DFT results

Crystal  Space group  Case  Theory  Remark  Result
Ru₃CeSi₂  P6/mmm  -  r²SCAN  -  average imaginary part of the interband relative permittivity (800–2500 nm) 39
Sb₂OS₂  P-1  -  HSE06+D3  -  theoretical energy band gap 1.79 eV
SrCrAs₂O₈  C2/m  -  r2SCAN+U  -  ratio of bulk modulus to shear modulus 1.47; longitudinal elastic wave velocity (vl) 5.52 km/s; transverse acoustic velocity 3.30 km/s; average acoustic velocity 3.65 km/s; Debye temperature 459 K; minimum lattice thermal conductivity κ_min 1.2 W/(m K)
orthorhombic ScSi(111)/SiC(110) (F-43m)  -  -  r2SCAN+rVV10  this method failed a lab check: work of separation  separation work 2.85 J/m2
pyroxene-type GaBiO₃  -  holes  r2SCAN with spin–orbit coupling  -  Seebeck coefficient α for a doping density of 1e+18/cm³ at 600 K 725 μV/K; Seebeck coefficient α for a doping density of 1e+19/cm³ at 600 K 527 μV/K; Seebeck coefficient α for a doping density of 1e+20/cm³ at 600 K 332 μV/K; Seebeck coefficient α for a doping density of 1e+21/cm³ at 600 K 154 μV/K
Er₃As₅O₁₂  P1  -  r²SCAN  -  G 43 GPa; E 108 GPa
ScSi on InGaAs2(110)  -  -  r²SCAN  -  interfacial energy γ 0.13 J/m2
Sr2NF  I41/amd  -  r²SCAN  -  theoretical lowest direct bandgap 1.51 eV
CS₂  C2/c  -  optPBE-vdW  -  average volume per atom 28.0 A^3/atom
ErSeI  Pmmn  electron carriers  r2SCAN with spin–orbit coupling  -  maximum PF/τ at room temperature 18 ×10¹⁰ W/(m K² s); maximum PF/τ at 600 K 49 ×10¹⁰ W/(m K² s); maximum PF/τ at 900 K 75 ×10¹⁰ W/(m K² s)
Ni₂Fe  Cmcm  -  r²SCAN  -  E_f -0.10 eV atom⁻¹
PtCoBi₂O₈  Cmmm  -  HSE  -  magnitude of the largest Co magnetic moment within atomic spheres 2.54 Bohr magnetons